DFT results

formula, symmetry, case, theory, remark, result, lab value
Rb₂Tl₂Te₃, C2/m, -, r2SCAN+rVV10, -, states at the Fermi level 0.020 per eV per atom, -
MnPt₅Sn, P4/mmm, neutral Mn vacancy, r2SCAN, -, change of the net moment by a vacancy -4.67 μB, -
Ti2Te, P63/mmc, -, SOGGA, -, volume 19.2 Å³/atom, -
P21/c NdS2(100) on P63/mmc WSe2(0001), -, -, r2SCAN+rVV10, -, work of separation 0.315 J/m²; shortest distance across 3.58 Å; interface dipole 0.0653 eV, -
SrMg₂S₃, P3̄m1, Mg-on-Sr antisite, r2SCAN with HSE06 band edges, -, unpaired electrons (charge +2) 0.00; unpaired electrons (charge +1) 1; unpaired electrons (charge 0) 0.00, -
Sc₃ZrPd₄, R3̄m, -, r2SCAN, -, interband ε2 (0.5 eV) 51; interband ε2 (0.75 eV) 16; interband ε2 (1 eV) 13; interband ε2 (1.25 eV) 15; interband ε2 (1.5 eV) 11; interband ε2 (2 eV) 6.3, -
Bi₆SnTe₁₀, R3̄m, -, r2SCAN+rVV10 shifted to the HSE06 gap, -, refractive index at long wavelengths 5.19; electronic permittivity 27.0; refractive index at 589 nm 6.75; birefringence at long wavelengths 0.243; birefringence at 589 nm 0.134; onset of direct absorption at 1 per μm 1.01 eV, -
Ni2Cu13, P-1, -, r2SCAN, -, formation energy 0.01 eV/atom, -
BaAsH, R3m, -, PET-MAD-S 1.6 (machine-learned potential), -, formation energy -0.92 eV/atom, -
Ca₄Al₂Ge₂O₁₀(O₂), P1, (101) face, r2SCAN+rVV10, may be polar, surface energy 1.42 J/m2, -
CsCl-type CoFe, -, -, PBEsol, -, magnetic moment 2.25 μB/atom, "saturation moment per atom = 2.5 μB (ordered CsCl type, 298 K, atomically ordered, approximate value)"
Rb2Cr2US6, C2/m, -, r2SCAN+rVV10, -, magnetic moment 0.73 μB/atom, -
TiAgB, Cmcm, "biaxial ε∥ = -2.4%, (100) plane", AM05, -, density of states within about 0.2 eV of the Fermi level 0.363 states/eV per atom, -
(011̄8) CuPt-ordered In₂AsP surface, -, "In₂AsP termination above In₂AsP, from the bulk band edges", HSE06, -, surface electron affinity 4.47 eV, -
Y₅SbP₄, Immm, under +2.25% shear between [010] and [001], r2SCAN+rVV10+SOC, -, density of states within about 0.2 eV of the Fermi level 0.100 states/eV per atom, -
Cmc21 Al4CO4(110) on Pmc21 AlGaN2(010) [wurtzite (10-10)], -, -, r2SCAN+rVV10 with HSE06 band edges, -, valence offset (film less substrate) 0.56 eV; conduction offset (film less substrate) 1.38 eV, -
Pb₄Sn₃S₆Se, Cm, -, AM05, -, calculated smallest direct gap 0.179 eV, -
C₆H₄KNO₃, P2₁/c, -, r2SCAN+rVV10, -, "electrons per atom (filled shells, N 2p) 1.9; band centre from the valence band top (filled shells, N 2p) -8.14 eV; electrons per atom (filled shells, H 1s) 0.7; band centre from the valence band top (filled shells, H 1s) -5.85 eV", -
MgSe0.756S0.244, F-43m, random alloy, HSE06, -, calculated band gap with spin-orbit coupling 3.68 eV; calculated gap bowing 0.61 eV, -
Ca₂Ge₇O₁₆, P4̄b2, evaluated at temperature T = 300 K, r2SCAN, -, lattice thermal conductivity 2.6 W/(m K); isotopically pure lattice thermal conductivity 2.7 W/(m K); lattice thermal conductivity in 100 nm grains 2.3 W/(m K); lattice thermal diffusivity 1.1 mm²/s; isochoric heat capacity 2.44 MJ/(m³ K); heat capacity weighted anharmonic linewidth percent of frequency 1.6, -
LaZn2GaAl, Imm2, -, r2SCAN, -, density of states within about 0.2 eV of the Fermi level 0.273 states/eV per atom; shear modulus (Hill average) 53.05 GPa; Young's modulus (Hill average) 130.4 GPa; Poisson's ratio (Hill average) 0.229; longitudinal speed of sound in a polycrystal 4.934 km/s; transverse speed of sound in a polycrystal 2.925 km/s, -
B1 rubidium iodide, -, -, r2SCAN+rVV10, -, electron effective mass 0.35 m_e, "electron mass = 0.72 m_e (polaron mass, cyclotron resonance)"
Mg₃MnIr₂, Fd3̄m, -, r2SCAN, "metallic, and in good metals electrons carry most of the heat", bulk over shear modulus 1.65; longitudinal sound speed 4.76 km/s; transverse sound speed 2.76 km/s; mean sound speed 3.06 km/s; Debye temperature 355 K; minimum lattice thermal conductivity 0.87 W/(m K), -
IrSi on O-terminated diamond(110), -, -, r2SCAN, -, interface energy 0.56 J/m², -
LaMg₉Pd₂, I4₁/amd, -, r2SCAN, -, nearest neighbours (Mg–Pd) 2.80 Å; nearest neighbours (Mg–Mg) 2.87 Å; nearest neighbours (La–Mg) 3.63 Å, -
HfMoTa2Si4, Pmmm, -, r2SCAN, -, volume 15.7 Å³/atom, -
C₈H₁₄I₂N₂, Cmce, -, r2SCAN+rVV10, -, nearest neighbours (H–N) 1.05 Å; nearest neighbours (C–H) 1.09 Å; nearest neighbours (C–N) 1.34 Å; nearest neighbours (H–I) 2.37 Å, -
Pt₂AgAu, P2/m, "(001) biaxial strain, ε∥ = +2%, ε⊥ = 0", r2SCAN+SOC, -, "density of states within about 0.2 eV of the Fermi level 0.507 states/eV per atom; mean Fermi velocity 5.578 10⁵ m/s; energy relative to the unstrained cell 17.43 meV/atom; mean in-plane stress, positive in tension 8.105 GPa", -
ZrAu₂, I4/mmm, -, r2SCAN0, -, lattice constant a 3.556 Å; lattice constant c 8.788 Å, a = 3.53 Å (MoSi2 type)
Ta₂V₂C₃, C2/m, -, r2SCAN, -, states at the Fermi level 0.50 per eV per atom, -
Zr₃NiPd₃As₄, Pm, -, r2SCAN, -, volume 17.8 Å³/atom, -
TiV₅Mo₆, Immm, -, r2SCAN, -, unscreened plasma energy of free electrons 6.87 eV; least unscreened plasma energy over polarisations 6.39 eV; lowest plasmon 11.23 eV; plasmonic quality −ε1/ε2 at 633 nm 0.02; sunlight absorbed by an opaque piece 33 %; daylight through a 10 nm film 15 %, -